| Formula | Symmetry | System | Method | Remark | Result |
|---|---|---|---|---|---|
| RbKTlCl3 | P21/m | - | r2SCAN+rVV10 | - | mean Bader charge on rubidium atoms 0.86 e; mean Bader charge on potassium atoms 0.85 e; mean Bader charge on thallium atoms 0.68 e; mean Bader charge on chlorine atoms -0.80 e |
| Ca2Au2Zn | Immm | - | r2SCAN | - | imaginary dielectric function ε_2 (interband only) at 0.5 eV 79; imaginary dielectric function ε_2 (interband only) at 0.75 eV 59; imaginary dielectric function ε_2 (interband only) at 1 eV 29; imaginary dielectric function ε_2 (interband only) at 1.25 eV 28; imaginary dielectric function ε_2 (interband only) at 1.5 eV 19; imaginary dielectric function ε_2 (interband only) at 2 eV 6.7 |
| Rb₂MgHF₃ | Immm, orthorhombic | (1 0 0) facet, 4.0 Å thick layer | PBEsol | - | specific surface energy 0.31 J/m^2 |
| YAg | Pnma | - | r2SCAN | - | imaginary dielectric function ε_2 (interband only) at 0.5 eV 75; imaginary dielectric function ε_2 (interband only) at 0.75 eV 54; imaginary dielectric function ε_2 (interband only) at 1 eV 35; imaginary dielectric function ε_2 (interband only) at 1.25 eV 27; imaginary dielectric function ε_2 (interband only) at 1.5 eV 19; imaginary dielectric function ε_2 (interband only) at 2 eV 11 |
| In₆N₄PAs | P3m1, trigonal | (0001)-plane biaxial strain: -2% | PBEsol | - | V/N 18.3 Å³/atom |
| HfTaN₂ | P3̄m1, trigonal | zirconium dopant on a hafnium site (Zr_{Hf}), sublattice concentration 1/9 | r2SCAN | - | unit cell dimension a 3.003 Å; c lattice constant 5.826 Å; mean dopant–neighbour distance over the 6 closest atoms 2.344 Å; lattice volume change on a per-atom basis 0.270 % |
| TaNbAsP | Cm, monoclinic | - | BLYP | doubtful: it includes the strain energy of another functional's geometry | Nb₂AsP–Ta₂AsP mixing energy (Cm endmembers as reference) -0.077 meV per atom |
| Sr₂MgAl₇ | P4̄m2, tetragonal | - | PBEsol | - | unit cell dimension a 4.422 Å; c lattice constant 11.47 Å; density ρ 2.875 g/cm^3; mean nearest-neighbour distance 2.797 Å |